Simulation summary

| compound | space group | functional | result |
|---|---|---|---|
| tetragonal Al2Mg6La | P4/mmm, No. 123 | OFR2 | volume of the conventional unit cell (9 atoms) 205.7 Å³ |
| hexagonal ordered W0.5Mo0.5S2 | P-6m2, No. 187 | PBE+D3(BJ) | volume of the conventional unit cell (6 atoms) 104.0 Å³ |